Simulation summary

Task: estimate the r2SCAN+rVV10 result for Zn$_{2}$SnTe$_{4}$ (Pmn2$_{1}$, #31).
Answer: net moment 0.00 μB/formula unit

Q: What does HSE06 give for NdSBr (P4/nmm) (remark: another spin order may be lower)?
A: The net moment is 3.0 μB/formula unit.

Q: What does PBEsol give for RuCo$_{2}$Ni$_{2}$ (R-3m, #166) (remark: another spin order may be lower)?
A: The net moment is 4.18 μB/formula unit.

Q: What does PBE+U give for Mg$_{2}$V$_{3}$FeO$_{8}$ (C2/m, #12) (remark: another spin order may be lower)?
A: The net moment is 3.00 μB/formula unit.

Q: What does HSEsol give for NaFeS$_{2}$ (P4$_{1}$2$_{1}$2, #92)?
A: The net moment is 0.00 μB/formula unit.

Q: What does r2SCANh give for Ba$_{2}$Sr$_{2}$Nb$_{2}$O$_{9}$ (P-3, #147)?
A: The net moment is 0.00 μB/formula unit.

Task: estimate the r2SCAN+rVV10 result for PdTcCl$_{6}$ (P-31c, #163).
Answer: net moment 0.00 μB/formula unit

Q: What does r²SCAN give for TiNbCrMnNi (P4mm, #99)?
A: The net moment is 0.34 μB/formula unit.

Task: estimate the r2SCAN+rVV10 result for Ba2MnO3I (P4/nmm) (remark: the magnetic order is undecided).
Answer: net moment 4.00 μB/formula unit

Q: What does r2SCAN+U give for Ba$_{2}$CaCrO$_{6}$ (P2$_{1}$/m, #11)?
A: The net moment is 0.00 μB/formula unit.

Task: estimate the HSE06 result for NdIrSb (I41md) (remark: another spin order may be lower).
Answer: net moment 3.17 μB/formula unit

Q: What does r2SCAN+rVV10 give for SrZnBiSb (I4/mmm, #139)?
A: The net moment is 0.00 μB/formula unit.